DFT results

Formula & Symmetry & System & Method & Remark & Result \\
\hline
TaRuIrZn & F-43m, No. 216 & Mössbauer hyperfine parameters of 193Ir & r²SCAN & - & isomer shift against Ir metal (Ir) 0.26 mm/s; quadrupole splitting (Ir) 0.00 mm/s \\
zinc-blende AlAs & - & beryllium–hydrogen complex (Be_Al–H_i) & HSE06 & Be_Al–H_i(-2) is lower with its parts further apart & binding energy (positive if they attract) (Be_Al(-1) + H_i(-1) → Be_Al–H_i(-2)) -0.39 eV \\
Ga2GeO4F2 & Pnma & at 600 K & r²SCAN & - & cubic forces at classical thermal displacements percent of harmonic 20; four phonon percent of heat carrying phonons scattering 8; tunnelling percent of conductivity 13 \\
K3NaCr2Br9 & P-3m1, No. 164 & - & r²SCAN+U+rVV10 & - & nearest neighbours (Cr–Br) 2.51 Å; nearest neighbours (Na–Br) 2.78 Å; nearest neighbours (K–Br) 3.68 Å \\
chalcopyrite MgSiAs2 & - & - & r²SCAN & - & shear modulus (Hill average) 32.62 GPa; Young's modulus (Hill average) 84.09 GPa; elastic constant C11 106.8 GPa; elastic constant C12 46.21 GPa; elastic constant C13 54.63 GPa; elastic constant C33 77.66 GPa \\
CuAg2C3N3Se3 & Cm, No. 8 & - & HSE06 & - & theoretical band gap 2.90 eV \\
MgZrCu & P-62m, No. 189 & - & r²SCAN & - & reflectance (450 nm) 55 %; reflectance (550 nm) 55 %; reflectance (633 nm) 63 %; reflectance (650 nm) 64 % \\
BaLaFeO4 & I4mm, No. 107 & - & PBEsol & doubtful & volume 13.9 Å³ per atom \\
AuInS2 & R-3m & - & r²SCAN & - & hole mass (in the ab plane) 0.80 m_e; hole mass (along c) 0.44 m_e \\
Li2W2O7 & P-1, No. 2 & sulfur dopant on an oxygen site, site 2i at 0.08 0.71 0.87, in the growth that favours it most & r²SCAN with HSE06 band edges & further charges may be stable & formation energy with Fermi level at valence band top (charge +4) -6.28 eV; formation energy with Fermi level at valence band top (charge +3) -4.30 eV; formation energy with Fermi level at valence band top (charge +2) -2.64 eV; formation energy with Fermi level at valence band top (charge 0) 1.08 eV \\
BeAg2SiTeSe3 & P1, No. 1 & - & PET-MAD-S 1.6 (machine-learned potential) & - & volume 23.7 Å³ per atom \\
ScWCr4 & F-43m, No. 216 & neutral chromium monovacancy, 24-atom cell & HSE06 & - & density of states within about 0.4 eV of the Fermi level 0.525 states/eV per atom \\